First-principles data

Within PBE, β-hafnium nitride chloride is found to have a mass per unit volume of 6.54 g/cm3, a formation energy with respect to competing phases of -142 meV/atom and an E$_{coh}$ of 6.21 eV per atom.
Ni$_{5}$Be$_{2}$H$_{2}$ (space group I4/mmm) was studied in r2SCAN, where its V/N equals 7.8 Å3/atom.
alpha-diplatinum silicide (P = 3 GPa) was studied in RPBE, where its min. optical phonon freq. at Γ (imag. as negative) equals 130.9 cm^-1.
Within HSE06, MgBe$_{2}$BP$_{2}$O$_{8}$(PO$_{4}$) (space group I-4) is found to have an E$_{f}$ of -2.54 eV per atom.
NaCl-type lutetium bismuthide was studied in PBEsol with the coupling to phonons, where its electronic specific heat coefficient γ equals 0.82 mJ/(mol K²).
Within PBEsol, MgZnSe2 (space group R-3m) (+1% biaxial strain in the (0001) plane) is found to have a S-wave velocity of the polycrystalline material of 2.197 km s⁻¹ and a Debye temperature derived from elastic moduli of 272.5 K.
CuF (space group F-43m) was studied in r²SCAN+rVV10, where its magnetization M equals 0.03 μ_B/atom.
In3Sn (space group P4/mmm) was studied in r2SCAN, where its calculated energy band gap equals 0.00 eV. Experimentally, In3Sn (I4/mmm) has a band gap of 0 eV (a metal, no gap).
Mg$_{5}$Ir$_{2}$Pt (space group I4$_{1}$/amd) was studied in r2SCAN, where its calculated energy band gap equals 0.00 eV.
Within vdW-DF-cx, SnPo (space group Pnma) is found to have a mass per unit volume of 8.34 g/cm3, a formation energy with respect to competing phases of 27 meV/atom and a density of states at the Fermi energy of 0.06 per eV per atom.
TaPdPt$_{2}$ (space group I4/mmm) was studied in PBEsol, Reuss's bound at 300 K, where its bulk modulus in the Reuss approximation at room temperature calculated with the PBEsol functional equals 269.5 GPa.
Within r2SCAN, LiBaAlSb$_{2}$ (space group P3m1) is found to have a mass per unit volume of 4.56 g/cm3 and an E$_{coh}$ of 3.24 eV per atom.
BiPtS (space group C2/c) was studied in HSE06, where its calculated energy band gap equals 0.45 eV.
Within SevenNet-l3i5 (machine-learned potential), PbHgO2 (space group R-3m) (on the lattice of BaHgO2) is found to have a min. optical phonon freq. at Γ (imag. as negative) of -57.99 cm^-1.
Within PBEsol, AuCu3-type ScIn$_{3}$ (space group Pm-3m) is found to have a mass per unit volume of 7.319 g/cm3, an average nearest-neighbour interatomic distance of 3.149 Å, a cell parameter a of 4.454 Å and a mean bond length between the In site and its 12 nearest neighbours of 3.149 Å. In experiments on it, a = 4.477 Å (Cu3Au type).
Within HSE06, K$_{2}$CuNbS$_{4}$ (space group C2) is found to have a calculated direct band gap of 3.00 eV.